Simulation summary

hybrid DFT (HSE06) predicts that V_Te–P_Te in zinc-blende ZnTe (remark: the host may rearrange around P_Te–v_Te(-1); P_Te–v_Te can rearrange into a lower defect; v_Te can rearrange into a lower defect) has a binding energy Eb for P_Te^{-} + V_Te^{0} → (P_Te–V_Te)^{-} (isolated defects minus complex) of 0.22 eV.